Computed values

Within r²SCAN+rVV10 shifted to the HSE06 gap, Zr3Sn2Se8 (C2/m) is found to have a RI (long-wavelength limit) of 3.52, an ion-clamped dielectric constant of 12.4, an optical constant n at 589 nm of 3.95, a double refraction at long wavelengths of 0.435, an optical birefringence at 589 nm of 0.255 and a direct optical absorption onset E_onset at 1 μm⁻¹ of 1.25 eV.

Within r²SCAN + SOC, monoclinic LuSbI6 (C2, #5) is found to have a spin-splitting energy ΔE (VB) of 120 meV and a conduction-band spin splitting of 110 meV.

Within r²SCAN+U, orthorhombic MgFeGaO4 (Imma, #74) is found to have an electric field gradient V_zz at Mg of 0.092 ×10²¹ V/m², a magnesium electric field gradient (EFG) asymmetry parameter of 0.08, an absolute value of eQV_zz/h at the magnesium nucleus of 0.444 MHz, a highest NQR transition frequency for Mg of 0.133 MHz, an electric field gradient V_zz at Fe of -2.30 ×10²¹ V/m² and an iron electric field gradient (EFG) asymmetry parameter of 0.61.

tetragonal AgIn8 (I4/mmm, #139) (at p = 6 GPa) was studied in DFT-PBEsol, where its N(E) within ~0.2 eV of E_F equals 0.394 states/eV per atom.

Within DFT-r2SCAN, Pt2Si (I4/mmm) (at 600 K) is found to have a frequency at 50% cumulative lattice thermal conductivity of 93 1/cm and a frequency at 90% cumulative lattice thermal conductivity of 143 1/cm.

Holes in SrHfSi3O9 (P-6c2) was studied in r²SCAN + SOC, where its thermoelectric power (TEP) at 900 K with doping of 1e+18 per cubic centimetre equals 796 uV/K, its thermoelectric power (TEP) at 900 K with doping of 1e+19 per cubic centimetre equals 598 uV/K, its thermoelectric power (TEP) at 900 K with doping of 1e+20 per cubic centimetre equals 400 uV/K and its thermoelectric power (TEP) at 900 K with doping of 1e+21 per cubic centimetre equals 200 uV/K.

C16H20Mo6N6O22Zn (P-1) was studied in DFT-HSE06, where its computed smallest direct band-gap energy E_g,dir equals 3.60 eV and its computed E_g^SOC equals 3.59 eV.

Within r²SCAN+rVV10, monoclinic Rb3K2InBr6 (C2/m, #12) is found to have an In 5p orbital occupancy per atom of 0.8, a Br 4p orbital occupancy per atom of 5.7 and a centroid of the occupied Br 4p PDOS (E_VBM = 0) of -1.84 eV.

BaFe(SeO4)2 (P-1) was studied in r²SCAN+U, where its average QTAIM charge of Ba equals 1.70 e, its average QTAIM charge of Fe equals 1.58 e, its average QTAIM charge of Se equals 2.93 e and its average QTAIM charge of O equals -1.14 e.

Within r²SCAN+U, monoclinic Ca2HfVO6 (C2/m, #12) is found to have a B_0 of 182 GPa.

Within PET-MAD-S 1.6 (machine-learned potential), rhombohedral ordered SnS0.375Se0.5Te0.125 (R3m, #160) is found to have a B_0 of 29 GPa.

Within r²SCAN+rVV10, Pb(111) on Al-ended Nb2AlC(0001) (211 MAX structure) is found to have an interfacial work of separation of 1.60 J/m^2, a W_adh (upper limit 2 × metal surface energy) of 0.931 J/m^2, a contact angle θ of 0 ° and an interface spacing of 2.54 angstrom.

monoclinic CsRb2YCl6 (P2_1/c, #14) was studied in r²SCAN+rVV10, where its ΔE_hull equals 34 meV per atom, its cohesive energy of the solid equals 3.97 eV/atom and its density equals 2.93 g/cm³.

Within HSE06 + SOC, triclinic NbSe2Cl2 (P-1, #2) is found to have a n_i at 900 K of 5.6e+15 cm^-3.

orthorhombic CuCdPtO4 (Imma, #74) was studied in DFT-HSE06, where its largest sphere-integrated Cu moment magnitude equals 0.74 μB and its largest sphere-integrated O moment magnitude equals 0.12 μB.

monoclinic Ti2CuGe2 (C2/m, #12) was studied in DFT-r2SCAN, where its density of states at the Fermi level equals 0.54 per eV per atom.